[PET-OMat-S+D3(BJ) (machine-learned potential)] ordered GaTe0.5Se0.5 (P3m1, #156): cell volume V (8 atoms) = 216.5 Å³
[r²SCAN] Y16VRh15 (Fm-3m, #225): unit-cell volume (128 atoms) = 2574 Å³
[r²SCAN] zircon-type LuPO4 (I41/amd): unit-cell volume = 275.6 Å³, number of atoms in the cell = 24
[r²SCAN] Mg4Cu4AsP3 (I4mm, #107): cell volume V = 367.9 Å³, number of atoms in the cell = 24
[PBE] PtPdNi2Si4 (Pm, #6): conventional cell volume (Z = 1) = 110.1 Å³, volume per atom = 13.76 Å³
[r²SCAN] ZnMoN2 (P63/mmc, #194): cell volume = 78.15 Å³, number of formula units Z = 2, volume per atom = 9.768 Å³
[r2SCAN+D3(BJ)] Re2S3Se (P-3m1): volume of the conventional unit cell = 220.5 Å³, number of formula units Z = 2
[r²SCAN] NiAl3O4(OH)4 (P-1): unit cell volume = 127.2 Å³, number of formula units Z = 1
[HSE06] Ti2Rh (I4/mmm, #139): unit cell volume (6 atoms) = 90.34 Å³
[MS1] LaMg2Cu2 (I4/mmm) (remark: doubtful: the cell isn't fully relaxed): volume of the conventional unit cell = 209.3 Å³, number of atoms in the cell = 10
[r2SCAN+SOC] ScHf3Zr2 (P-62m): volume of the conventional unit cell (6 atoms) = 137.2 Å³, volume per atom = 22.86 Å³
[PBE] zincblende SnGe: volume of the unit cell = 239.0 Å³, number of formula units Z = 4, volume per atom = 29.88 Å³